First-principles data

Mg2CdZnTe4 (I-42m); GGA-PBEsol (remark: doubtful); phonon thermal conductivity along the c-axis at 300 K 5.009 W/(m K)